Compound & Symmetry & System & Theory & Remark & top zone-centre optical mode [cm-1] \\
\hline
InScCu2O2Te2 & P4mm & at 5 GPa & HSE06 & without LO-TO splitting & 533 \\
AlInO3 & R3c & under biaxial strain of -0.5% in the (0001) plane & PBEsol & without LO-TO splitting & 682 \\
CuBa2Se3 & Immm & - & MACE-MPA-0 (machine-learned potential) & without LO-TO splitting & 210 \\
CdAuNaSiS2Se2 & P1 & - & r²SCAN & without LO-TO splitting & 538 \\
Lu2Ba3O7 & I4/mmm & under biaxial strain of +1% in the (110) plane & MACE-MPA-0 (machine-learned potential) & without LO-TO splitting & 510 \\
AuCa2Sb & Fm-3m & - & PBEsol & without LO-TO splitting & 181 \\
IrPdCuAl & F-43m & -0.5% uniaxial strain along [110] & MACE-MPA-0 (machine-learned potential) & without LO-TO splitting & 261 \\
AlInPt6 & P4/mmm & - & PBEsol & without LO-TO splitting & 252 \\
SrAgSCl & P4/nmm & +2.4% uniaxial strain along [001] & PBEsol & without LO-TO splitting & 273 \\
Ag3AsSe4 & P-43m & under biaxial strain of -1.6% in the (111) plane & HSE06 & without LO-TO splitting & 269 \\
Cd2BaCs2Se4 & C2/m & +1.2% uniaxial deformation along [100] & PBEsol & without LO-TO splitting & 193 \\
SrCrSnP3O12 & R-3 & - & r2SCAN+U & without LO-TO splitting & 1211 \\